Computed values

* orthorhombic PrH₃ (Pmmn, orthorhombic): r²SCAN (remark: 4f moments left out) net spin moment 0.00 Bohr magnetons per atom
* tetragonal Zn₅CoFe₄ (P4/mmm, tetragonal): PBEsol net spin moment 1.00 Bohr magnetons per atom